DFT results

With revTPSS, we obtain for KSi2P3 (C2/c) a volume of the unit cell of 2172 Å³, a number of atoms in the cell of 96 and a volume per atom of 22.63 Å³.

With LDA, we obtain for AlCaGaS₄ (Cmcm, No. 63) a conventional cell volume of 611.1 Å³ and a number of atoms in the cell of 28.

Calculations on Bi₃GeS₇Sc (P3m1, No. 156) with rev-vdW-DF2 yield a conventional cell volume (Z = 1) of 288.6 Å³ and a volume per atom of 24.05 Å³.

Calculations on AlCr (Fd-3m, No. 227) with r²SCAN yield a unit-cell volume of 220.2 Å³, a number of atoms in the cell of 16 and a volume per atom of 13.76 Å³.

With TPSS, we obtain for NZr (P6₃/mmc, No. 194) a volume of the unit cell of 48.41 Å³ and a number of formula units Z of 2.

With PET-MAD-S 1.6 (machine-learned potential), we obtain for CN₃Ta₂Ti₂ (Pmm2, No. 25) a unit cell volume of 81.99 Å³, a number of atoms in the cell of 8 and a volume per atom of 10.25 Å³.

Calculations on Zn2TeSe (P-4m2) with PET-MAD-S 1.6 (machine-learned potential) yield a unit cell volume of 102.2 Å³ and a number of atoms in the cell of 4.

With r2SCAN+rVV10, we obtain for O₉P₄ (P2₁/m, No. 11) a cell volume (Z = 2) of 322.4 Å³.

Calculations on ordered AgTe₀.₅S₀.₅ (Cmc2₁, No. 36) with GGA-PBEsol yield a cell volume of 377.5 Å³ and a number of atoms in the cell of 16.

Calculations on ZrNbTi2Si4 (Pmm2) with PET-OMat-S (machine-learned potential) yield a cell volume V of 128.5 Å³ and a number of formula units Z of 1.

Calculations on CuF₆V (R-3, No. 148) with GGA-PBEsol yield a conventional cell volume (hexagonal axes, 24 atoms) of 290.4 Å³ and a volume per atom of 12.10 Å³.

With optB88-vdW, we obtain for Cl₄W (C2/m, No. 12) a unit cell volume (Z = 4) of 465.6 Å³.

Calculations on LaMg₂Zn₂ (I4/mmm, No. 139) with r²SCAN yield a cell volume of 229.7 Å³ and a number of atoms in the cell of 10.

Calculations on Li₂Sr (P6/mmm, No. 191) with GGA-PBEsol yield a unit cell volume (3 atoms) of 97.89 Å³ and a volume per atom of 32.63 Å³.

Calculations on SeZn (R3m, No. 160) with PET-OMat-S+D3(BJ) (machine-learned potential) yield a cell volume V (hexagonal axes) of 408.3 Å³ and a number of formula units Z of 9.

With r²SCAN, we obtain for Ag₃AsO₄ (R3c, No. 161) a unit cell volume (hexagonal axes, 48 atoms) of 696.1 Å³.